* perovskite FeCaO3 (Pnma, #62), double counting: following, kelvin: 600: PBEsol+DMFT at 600 K magnetic-ion character at the poorer band edge in DMFT, set to 0 if gapless or if a wide band determines the gap 0.0 %
* alpha-Mn3O4, double counting: following, kelvin: 600: PBEsol+DMFT at 600 K magnetic-ion character at the poorer band edge in DMFT, set to 0 if gapless or if a wide band determines the gap 65 %, mean persistent Mn moment (DMFT) 4.2 μB